| Crystal | Symmetry | Functional | Remark | Result |
|---|---|---|---|---|
| trigonal Sr2CaF6 | No. 164 | r²SCAN | - | total spin moment 0.00 μB per formula unit |
| triclinic NaInGeSe4 | No. 1 | r²SCAN+rVV10 | - | M_tot per f.u. 0.00 μB |
| aragonite-type lanthanum borate | - | r²SCAN+rVV10 | - | net moment per formula unit 0.00 μB |
| Na2ZnAlF7 weberite | - | r²SCAN | - | magnetic moment 0.00 μB per formula unit |
| triphylite (lithium iron phosphate) | - | r²SCAN+U | - | magnetic moment 0.00 μB/formula unit |
| monoclinic Ba2GeTe2Se2 | No. 11 | r²SCAN | - | magnetic moment per formula unit 0.00 μB |
| Pd7Se2 | P21/c | r²SCAN | - | magnetic moment per formula unit 0.00 μB |
| Ag3AmF7 | Cm | r²SCAN | - | net moment 5.00 μB/formula unit |
| orthorhombic indium oxyfluoride | No. 70 | r²SCAN | - | total magnetic moment 0.00 μB/formula unit |
| monoclinic RbAuBr3 | No. 12 | PBE0 | - | magnetic moment 0.00 μB/formula unit |
| FePd6Sb | P4/mmm | LDA | other calculations of this phase find no net moment | net magnetic moment 4.44 μB/formula unit |
| tetragonal Ta2RuFe | No. 123 | GGA-PBEsol | another spin order may be lower | total spin moment 1.36 μB per formula unit |
| monoclinic Rb2Fe3O4 | No. 15 | PBE+U | - | total magnetic moment 0.00 μB per formula unit |
| rhombohedral Zn2PbMnO6 | No. 146 | HSE | another spin order may be lower | total magnetic moment per formula unit 3.0 μB |
| rhombohedral GeAsTe3 | No. 160 | r²SCAN+rVV10 | - | total magnetic moment 0.00 μB/formula unit |
| LuZrFe4 | F-43m | r²SCAN | - | total spin moment per formula unit 7.03 μB |
| rhodochrosite (manganese carbonate) | - | LDA+U | - | total magnetic moment 0.00 μB per formula unit |
| monoclinic Ag3GaSiO5 | No. 14 | r²SCAN | - | M_tot per f.u. 0.00 μB |
| Sr2FeNbO6 | P4/mmm | GGA-PBEsol | other calculations of this phase find no net moment | total spin moment per formula unit 3.20 μB |
| Cu2MgO3 | Pmmn | r²SCAN | - | total spin moment per formula unit 0.00 μB |
| half-Heusler MnIrSn | - | vdW-DF-cx | in its own antiferromagnetic order | total magnetic moment 0.00 μB per formula unit |
| monoclinic Cr2MoRh6Pt3 | No. 12 | LDA | another spin order may be lower | total spin moment 4.21 μB per formula unit |
| Au2AgGa | Pmc21 | GGA-PBEsol | - | magnetic moment 0.00 μB/formula unit |
| tetragonal CaAu2Si2 | No. 139 | r²SCAN | - | magnetic moment 0.00 μB per formula unit |